Computed values

zinc blende boron monophosphide (F-43m, #216); DFT (PBE); volume of the unit cell: 93.62 Å³; number of atoms in the cell: 8
C22H12Cl2N2O (P-1); r2SCAN+rVV10; cell volume V (Z = 2): 851.8 Å³
Sc2SbTe (P4/mmm, #123); PET-OMAD-S (machine-learned potential); unit cell volume: 97.49 Å³; number of formula units Z: 1; volume per atom: 24.37 Å³
AlB3P2As2 (P3m1); DFT-LDA; cell volume (8 atoms): 112.6 Å³; volume per atom: 14.08 Å³